Computed values

TiFeCo2 in P4/mmm, no. 123; r²SCAN; net magnetic moment: 5.7 μB/formula unit
Ag5In2F12 in C2/m, no. 12; r²SCAN; net magnetic moment: 0.00 μB/formula unit
Sr12Ta7IO32 in P1; HSE; net magnetic moment: 0.00 μB/formula unit
Cs2YSb4O12F in R-3, no. 148; HSEsol; net magnetic moment: 0.00 μB/formula unit
TaMoCrC in P4/nmm; r²SCAN; net magnetic moment: 0.00 μB/formula unit
BaV2O4 in Pca21; r²SCAN; net magnetic moment: 0.00 μB/formula unit
RhNiAuZn in F-43m; r²SCAN (remark: another spin order may be lower); net magnetic moment: 0.97 μB/formula unit
LaPa7O19 in R3m; r²SCAN; net magnetic moment: 0.00 μB/formula unit